Q: What does DFT-PBE give for hexagonal HfO2 (space group P63/mmc)?
A: The cell volume is 64.02 Å³, the number of formula units Z is 2 and the volume per atom is 10.67 Å³.

Q: What does DFT-r2SCAN give for tetragonal SnCeOS2 (space group P4/nmm)?
A: The unit cell volume (10 atoms) is 206.3 Å³.

Task: estimate the DFT-r2SCAN result for La3ZnCrS7 (space group P63).
Answer: cell volume 556.6 Å³, number of formula units Z 2 and volume per atom 23.19 Å³

Q: What does DFT (LDA) give for cubic CO2 (space group Pa-3)?
A: The unit cell volume is 148.5 Å³ and the number of atoms in the cell is 12.

Q: What does r2SCAN+rVV10 give for tetragonal Bi2YO4Br (space group P4/mmm)?
A: The volume of the conventional unit cell (Z = 1) is 136.7 Å³.

Q: What does r2SCAN+rVV10 give for triclinic Hg3OI (space group P-1)?
A: The cell volume V (Z = 2) is 285.1 Å³ and the volume per atom is 28.51 Å³.

Q: What does DFT-r2SCAN give for cubic Pa (space group Pm-3n)?
A: The unit cell volume is 194.2 Å³, the number of atoms in the cell is 8 and the volume per atom is 24.28 Å³.

Q: What does DFT-r2SCAN give for monoclinic Be2Si2AsP3 (space group C2)?
A: The unit cell volume (16 atoms) is 275.5 Å³.

Q: What does r2SCAN+SOC give for rhombohedral SnCdPb2Se4 (space group R-3m)?
A: The cell volume V (hexagonal axes) is 651.1 Å³, the number of formula units Z is 3 and the volume per atom is 27.13 Å³.

Task: estimate the DFT-r2SCAN result for NaSH (space group R3m).
Answer: volume of the conventional unit cell (hexagonal axes) 152.5 Å³ and number of formula units Z 3

Q: What does DFT-r2SCAN give for Mn7Ni2Sb8 (space group Cm)?
A: The unit cell volume (Z = 2) is 686.1 Å³.

Q: What does DFT (LDA) give for CdMg4S3Se2 (space group R3m)?
A: The volume of the conventional unit cell (hexagonal axes) is 721.6 Å³ and the number of formula units Z is 3.

Task: estimate the DFT-HSE06 result for ZnZrPd2 (space group P63/mmc).
Answer: unit cell volume 136.1 Å³ and number of atoms in the cell 8

Task: estimate the DFT (LDA) result for half-Heusler BiPdGd.
Answer: cell volume 287.3 Å³ and number of formula units Z 4

Q: What does r2SCAN+rVV10 give for Li2TiCl6 (space group P-31m)?
A: The unit-cell volume (Z = 1) is 189.2 Å³.

Q: What does DFT-r2SCAN give for B2 CoAl (space group Pm-3m)?
A: The volume of the conventional unit cell (Z = 1) is 22.48 Å³.

Q: What does DFT-r2SCAN give for monoclinic CaSr5O6 (space group C2/m)?
A: The unit-cell volume (24 atoms) is 398.4 Å³.

Q: What does DFT-PBEsol give for CaGeCO (space group P3m1)?
A: The volume of the unit cell is 67.08 Å³ and the number of atoms in the cell is 4.

Task: estimate the DFT (LDA) result for hexagonal Ag2La (space group P6/mmm).
Answer: volume of the conventional unit cell 67.42 Å³ and number of atoms in the cell 3

Task: estimate the DFT-r2SCAN result for rhombohedral GaHf2C (space group R3m).
Answer: cell volume (hexagonal axes, 12 atoms) 195.1 Å³

Q: What does DFT-r2SCAN give for monoclinic Gd4KH3Br8 (space group P21/m)?
A: The conventional cell volume is 840.6 Å³ and the number of atoms in the cell is 32.

Q: What does r2SCAN+U+rVV10 give for hexagonal VI3 (space group P63/mcm)?
A: The cell volume is 286.9 Å³ and the number of formula units Z is 2.

Task: estimate the SevenNet-0+D3(BJ) (machine-learned potential) result for XeBr2 (space group I4/mmm) (remark: doubtful: it relaxed to a cell whose proportions differ from the given one's by over 8%).
Answer: volume of the conventional unit cell 241.4 Å³ and number of atoms in the cell 6

Q: What does vdW-DF-cx give for Ag3AsS3 (space group R3c)?
A: The unit cell volume (hexagonal axes) is 858.8 Å³ and the number of formula units Z is 6.